Calculated properties

1. GaPO$_4$ [I4$_1$/amd]: DFT (PBE) net moment 0.00 μB per formula unit